Calculated properties

According to r²SCAN+rVV10, against HSE06's band edges, a substitutional vanadium impurity at the antimony site in Sb4Se3S3 in #26 has a donor ionization energy of 0.79 eV, an E_A − E_V of 0.94 eV, a deepest defect energy level (above the VBM or below the CBM, whichever is closer) of 0.70 eV, a defect PL peak position of 0.37 eV and a classical carrier capture barrier ΔE_b of 0.08 eV.
At the r²SCAN+rVV10, against HSE06's band edges level, a substitutional molybdenum impurity at the tantalum site in Ta2W2O11 in #166 shows a donor ionization energy of 1.15 eV, an E_A − E_V of 3.37 eV and a deepest defect energy level (above the VBM or below the CBM, whichever is closer) of 1.15 eV.